Simulation summary

- SrMg2FeH8 in P-3m1: GW (G0W0 from r2SCAN) spectral weight of the quasiparticle peak at the VBM 0.70, QP renormalization factor Z_CBM 0.77
- Ag2O3 in Fdd2: GW (G0W0 from r2SCAN) spectral weight of the quasiparticle peak at the VBM 0.64, QP renormalization factor Z_CBM 0.70